Task: estimate the GGA-PBEsol result for cubic AlB3N4 (#215).
Answer: mean linear thermal expansion coefficient at 300 K 2.612 10⁻⁶/K, mean Grüneisen parameter at 300 K 0.947, heat capacity at constant pressure at 300 K 88.08 J/(mol K) and entropy at 298.15 K 44.608 J/(mol K)

Task: estimate the a learned potential, quasi-harmonic to first order, at constant pressure, on a structure that the potential relaxed and DFT didn't result for hexagonal KHgP (#194).
Answer: heat capacity at constant pressure at 300 K by a learned potential 73.2 J/(mol K)

Q: What does PBEsol, quasi-harmonic to first order, at constant pressure, with the electrons' part, if any give for orthorhombic BaTa2O6 (#55)?
A: The heat capacity at constant pressure at 300 K by PBEsol is 176.4 J/(mol K).

Task: estimate the PET-OMAD-S (machine-learned potential) result for rhombohedral Zr2TiB6 (#166).
Answer: mean linear thermal expansion coefficient at 300 K 6.136 10⁻⁶/K, mean Grüneisen parameter at 300 K 1.504, heat capacity at constant pressure at 300 K 144.90 J/(mol K) and entropy at 298.15 K 104.13 J/(mol K)

Task: estimate the PBEsol, quasi-harmonic to first order, at constant pressure, with the electrons' part, if any result for orthorhombic Nb5Ga13 (#65).
Answer: heat capacity at constant pressure at 300 K by PBEsol 434 J/(mol K)

Experimentally, TiSi2 (Fddd) at ambient pressure has a heat capacity of 65.5 J/(mol K) (298.15 K). Experimentally, TiSi2 (orthorhombic, Fddd) at ambient pressure has a linear thermal expansion coefficient of 10.4 10⁻⁶/K and a standard entropy of 61.1 J/(mol K) (298 K).
Q: What does PET-OMAD-S (machine-learned potential) give for C54 TiSi2 (under an applied pressure of 8 GPa)?
A: The lowest optical phonon at the zone centre (negative if imaginary) is 168.1 cm⁻¹, the mean linear thermal expansion coefficient at 300 K is 8.747 10⁻⁶/K, the mean Grüneisen parameter at 300 K is 1.689, the heat capacity at constant pressure at 300 K is 63.81 J/(mol K) and the entropy at 298.15 K is 58.02 J/(mol K).

Task: estimate the a learned potential, harmonic, at constant volume, on a structure that the potential relaxed and DFT didn't result for RbSrBeF5 (P3m1).
Answer: harmonic heat capacity at 298 K by a learned potential 163.2 J/(mol K)

Task: estimate the PBEsol, harmonic result for tetragonal KLi2BN2 (#139).
Answer: ratio of the lowest phonon gap's upper edge to its lower (1 if there is no gap) by PBEsol 1.13, zero-point energy by PBEsol 80.9 meV per atom and vibrational entropy at 298 K by PBEsol 111.0 J/(mol K)

Q: What does PET-OMAD-S (machine-learned potential) give for hexagonal Ta2VN3 (#187)?
A: The lowest optical phonon at the zone centre (negative if imaginary) is 120.6 cm⁻¹, the mean linear thermal expansion coefficient at 300 K is 5.572 10⁻⁶/K, the thermal expansion coefficient across the c axis at 300 K is 5.324 10⁻⁶/K, the thermal expansion coefficient along the c axis at 300 K is 6.067 10⁻⁶/K, the mean Grüneisen parameter at 300 K is 1.695 and the heat capacity at constant pressure at 300 K is 112.14 J/(mol K).

Q: What does PBEsol, harmonic give for tetragonal SrZnPF (#129) (element: Zn)?
A: The ratio of the lowest phonon gap's upper edge to its lower (1 if there is no gap) by PBEsol is 1.09, the zero-point energy by PBEsol is 35.5 meV per atom, the vibrational entropy at 298 K by PBEsol is 123.2 J/(mol K), the harmonic heat capacity at 298 K by PBEsol is 92.0 J/(mol K), the mean frequency of Zn's vibrations by PBEsol is 137 cm⁻¹ and the root-mean-square displacement of Zn along one axis at 298 K by PBEsol is 0.099 Å.

When ZnO (P63mc) at ambient pressure is measured, the linear thermal expansion coefficient is 3 10⁻⁶/K (ceramic, 298 K, 0.5% porosity) and the Grüneisen parameter is 0.64 (298 K). When ZnO (wurtzite, P63mc) at ambient pressure is measured, the standard entropy is 43.9 J/(mol K). When ZnO (zincite, P63mc) at ambient pressure is measured, the heat capacity is 40.25 J/(mol K) (298 K).
Task: estimate the PET-OMAD-S (machine-learned potential) result for B3 ZnO (under an applied pressure of 1.5 GPa).
Answer: mean linear thermal expansion coefficient at 300 K 2.770 10⁻⁶/K, mean Grüneisen parameter at 300 K 0.436, heat capacity at constant pressure at 300 K 40.20 J/(mol K) and entropy at 298.15 K 45.58 J/(mol K)

Experiment gives Zr (P63/mmc) at ambient pressure a Grüneisen parameter of 0.771. Experiment gives Zr (hcp, P63/mmc) at ambient pressure a linear thermal expansion coefficient of 5.7 10⁻⁶/K (polycrystal, 293 K) and a heat capacity of 25.6 J/(mol K) (293 K). Experiment gives Zr (hexagonal, P63/mmc) at ambient pressure a standard entropy of 39 J/(mol K).
Q: What does PET-OMAD-S (machine-learned potential) give for alpha-Zr (P63/mmc) (at 3 GPa)?
A: The lowest optical phonon at the zone centre (negative if imaginary) is 60.94 cm⁻¹, the mean linear thermal expansion coefficient at 300 K is 5.750 10⁻⁶/K, the mean Grüneisen parameter at 300 K is 0.906, the heat capacity at constant pressure at 300 K is 24.18 J/(mol K) and the entropy at 298.15 K is 38.59 J/(mol K).